First-principles data

compound, symmetry, functional, remark, result
BaCsGe4Rh4, Cmmm, DFT (r2SCAN), -, unit cell volume 455.2 Å³; number of formula units Z 2
AlGaIn2Te4, I-42m, DFT (r2SCAN), -, unit-cell volume 497.5 Å³; number of formula units Z 2
CdSe8SnZn6, P-42m, DFT (r2SCAN), -, cell volume 402.9 Å³; number of formula units Z 1
NaMgAs, P4/nmm, DFT-PBE, -, unit cell volume 140.4 Å³; number of formula units Z 2; volume per atom 23.40 Å³
AsBIn3P3, Amm2, DFT-PBEsol, -, cell volume V 354.3 Å³; number of atoms in the cell 16; volume per atom 22.14 Å³
CCa2, Fm-3m, hybrid DFT (HSE06), -, unit cell volume (12 atoms) 246.6 Å³; volume per atom 20.55 Å³
Al7Ru, P2/m, DFT-PBEsol, -, unit-cell volume 122.1 Å³; number of atoms in the cell 8; volume per atom 15.27 Å³
GaHfIrMg, F-43m, DFT (r2SCAN), -, volume of the unit cell 267.0 Å³; number of atoms in the cell 16
InLaSe2TeZn, Pm, DFT-PBEsol, -, volume of the unit cell 363.5 Å³; number of atoms in the cell 12; volume per atom 30.29 Å³
GeMnMoV, F-43m, PET-OMat-S (machine-learned potential), not the ground state, unit-cell volume (Z = 4) 220.0 Å³
CuLuO3, R-3c, BEEF-vdW, -, "conventional cell volume (hexagonal axes, 30 atoms) 329.7 Å³"
germanium diiodide, P63mc, DFT (LDA), -, unit cell volume (Z = 2) 198.9 Å³